First-principles data

Sr2MgAg (P4/mmm) by r2SCAN meta-GGA => imaginary part of the interband dielectric function at 3 eV 5.1, imaginary part of the interband dielectric function at 5 eV 2.6